Computed values

Crystal	Space group	Theory	Result
ordered Cs0.5K0.5CrTe2	R-3m, no. 166	r²SCAN	net magnetic moment μ 0.00 Bohr magnetons per atom
CaEuAs (calcium europium arsenide)	I4/mmm, no. 139	r²SCAN	mass per unit volume 5.22 g/cm3; energy relative to competing phases 10 meV/atom; energy of cohesion 3.54 eV per atom; density of states at the Fermi level 0.22 per eV per atom